Computed values

compound & symmetry & system & theory & remark & result & measured \\
\hline
tetragonal Ba₂NiP₂ & I4/mmm, No. 139 & - & DFT-r2SCAN & - & calculated band gap 0.0 eV & - \\
monoclinic La₅Sn₅Zn₂ & C2/m, No. 12 & - & DFT-r2SCAN & metallic, and in good metals electrons carry most of the heat & Pugh's ratio B/G 2.15; longitudinal speed of sound 3.66 km/s; shear sound velocity 1.96 km/s; average sound velocity 2.19 km/s; Debye temperature θD 212 K; lower limit of lattice thermal conductivity 0.44 W m⁻¹ K⁻¹ & - \\
α-ThSi2-type LaSi₂ & I4₁/amd, No. 141 & - & BEEF-vdW & - & lowest optical-branch frequency at the BZ center (negative for an imaginary mode) 116.3 cm-1 & - \\
AgCuHgSiSe4 & I-4 & - & DFT-r2SCAN & - & enthalpy of formation -0.3 eV/atom & - \\
orthorhombic Al₂As₃In₃Sb₂ & Imm2, No. 44 & - & PET-MAD-S 1.6+D3(BJ) (machine-learned potential) & - & mean atomic volume 28 Å³/atom & - \\
monoclinic F₆KPdTl₂ & P2₁/c, No. 14 & - & DFT-r2SCAN & - & mean atoms-in-molecules (AIM) charge on K 0.89 e; mean atoms-in-molecules (AIM) charge on Tl 0.88 e; mean atoms-in-molecules (AIM) charge on Pd 1.59 e; mean atoms-in-molecules (AIM) charge on F -0.71 e & - \\
beta-GaSe & P6₃/mmc, No. 194 & -1% isotropic strain within the (101̄0) plane & HSE06+D3 & - & cell parameter along the c axis 16.24 Å; density ρ 4.999 g/cc; average nearest-neighbor distance ⟨dNN⟩ 2.448 Å; smallest first-neighbour distance of gallium 2.445 Å; maximum distance from Ga to its first-shell neighbors 2.459 Å & unstrained GaSe (hexagonal, P63/mmc): density = 5.03 g/cm³; unstrained GaSe (β (GaS type), P63/mmc): c = 15.94 Å (β assignment uncertain) \\
SrAu3Al4 & P4/mmm & - & DFT-r2SCAN & - & Vzz at the Sr nucleus 4.86 ×10²¹ V/m²; ηQ(Sr) 0.00; Sr quadrupolar coupling magnitude 35.8 MHz; highest pure quadrupole resonance frequency of strontium 5.97 MHz; Vzz at the Al nucleus 0.88 ×10²¹ V/m²; ηQ(Al) 0.22 & - \\
amorphous Si50Al25Ba25 oxide & - & - & r2SCAN+rVV10 & a learned potential made the glass & density ρ 3.417 g/cc; Young's modulus (Y) 62.485 GPa; cation coordination number (mean) 4.926; mean bond distance 2.116 Å; ΔEf -3.160 eV/atom & - \\
ZrSn2 & Fddd & - & DFT-r2SCAN & - & ω_max 215 cm-1; average phonon frequency ⟨ω⟩ 130 cm-1; Debye temperature from the mean phonon frequency 250 K; maximum phonon gap 0 cm-1; ZPVE 24.2 meV per atom; specific heat capacity at constant volume cV (T = 298 K) 0.220 kJ/(kg K) & - \\
Ca3LaPt8 & P3m1 & - & DFT-r2SCAN & - & interband ε2 at 3 eV 14; interband ε2 at 5 eV 5.8 & - \\
monoclinic CoGa₂La₄ & P2₁/m, No. 11 & - & DFT-r2SCAN & - & Co magnetic moment 0.07 μB & - \\
MnTi3S6 & R-3 & - & DFT-r2SCAN & - & incompressibility 57 GPa & - \\
In5GaN4As2 & P1 & - & DFT-PBEsol & - & incompressibility 102 GPa & - \\
tetragonal AuCa₂Sn & P4/mmm, No. 123 & - & DFT-r2SCAN & - & minimum Ca–Au interatomic distance 3.23 Å; minimum Ca–Sn interatomic distance 3.23 Å & - \\
inverse spinel O₄SnZn₂ & Imma, No. 74 & at T = 300 K & DFT-r2SCAN & - & median mean free path (MFP) of heat-conducting phonons 140 nm; median speed of heat-carrying phonons 3.3 km/s; median lifetime of heat-carrying phonons 32 ps & - \\
hexagonal Mo₂Se₂Te₄W & P6̄m2, No. 187 & - & r2SCAN+rVV10 & - & electron DOS effective mass 1.1 m_e; effective conduction band density of states (300 K) 3e+19 cm⁻³; energy separation to the next conduction band 0.68 eV; mh* 1.3 m_e; density-of-states mass md* for holes 2.6 m_e; effective density of states in the valence band at 300 K 1.1e+20 cm⁻³ & - \\
tetragonal Al₄NbPd₅ & P4/mmm, No. 123 & - & DFT-r2SCAN & - & G 63.6 GPa; Young's modulus (Y) 171 GPa; Poisson ratio (ν) 0.34; density ρ 8.35 g/cc; bulk modulus 179 GPa; elastic anisotropy (universal index) 1.5 & - \\
tetragonal Co₄NiPdY₆ & I4/mmm, No. 139 & ε = +2.4% along [100], all other strain components zero & PET-OMat-S (machine-learned potential) & - & lowest optical-branch frequency at the BZ center (negative for an imaginary mode) 57.90 cm-1 & - \\
tetragonal GaMnMo₂N & P4/mmm, No. 123 & - & DFT-r2SCAN & - & magnetic moment per atom 0.4 μ_B/atom & - \\
triclinic K₄Np₃O₁₂Sm & P1̄, No. 2 & - & r2SCAN+U & - & number of 3p electrons per potassium atom in filled states 6.0; normalized first moment of the occupied K 3p projected density of states about the VBM -12.82 eV; number of 5d electrons per samarium atom in filled states 1.2; normalized first moment of the occupied Sm 5d projected density of states about the VBM -3.57 eV; number of 6d electrons per neptunium atom in filled states 1.6; normalized first moment of the occupied Np 6d projected density of states about the VBM -3.85 eV & - \\
Chevrel-phase KMo₆S₈ & - & - & DFT-r2SCAN & - & number of 3p electrons per potassium atom in filled states 6.0; centroid of the occupied K 3p PDOS (EF = 0) -13.52 eV; number of 4d electrons per molybdenum atom in filled states 5.1; centroid of the occupied Mo 4d PDOS (EF = 0) -2.66 eV; number of 3p electrons per sulfur atom in filled states 4.5; centroid of the occupied S 3p PDOS (EF = 0) -3.58 eV & - \\
trigonal Ba₃Mn₂O₉W (101̄0) & P3̄m1, No. 164 & top layer a half-occupied layer of O, then BaMnO, 2 O and BaWO & DFT-r2SCAN & - & E_surf 1.0 J/m² & - \\
cubic B₆Ba & Pm3̄m, No. 221 & neutral V(Ba), at the Ba-rich extreme & DFT-r2SCAN & - & defect formation energy 6.1 eV & - \\